{"compound": "Cs2Hg3I6Br2", "space_group": "Cm", "method": "r2SCAN meta-GGA", "net moment per formula unit [μB]": 0.00}
{"compound": "tetragonal ScZr2 intermetallic", "space_group": "I4/mmm", "method": "DFT (PBE)", "net moment per formula unit [μB]": 0.00}
{"compound": "monoclinic Cs2RbGdCl6 (cesium rubidium gadolinium chloride)", "space_group": "P2_1/c", "method": "r2SCAN+rVV10", "remark": "the magnetic order is undecided", "net moment per formula unit [μB]": 7.0}
{"compound": "rhombohedral PbCrF6 (lead chromium fluoride)", "space_group": "R-3", "method": "MGGAC", "remark": "another spin order may be lower", "net moment per formula unit [μB]": 2.0}